Computed values

* monoclinic TaTiPt₁₀ in C2/m: EAM (force field) unit cell volume 370.8 Å³, number of formula units Z 2
* rhombohedral Y₂Se₃ in R-3c: B3PW91 unit cell volume (hexagonal axes, Z = 6) 865.6 Å³
* HP1-SiS₂: HSE06+D3 unit-cell volume 287.4 Å³, number of atoms in the cell 12
* orthorhombic Na₃Sr₂YbBiAs₂ in Amm2: r2SCAN+rVV10 unit cell volume (Z = 2) 492.3 Å³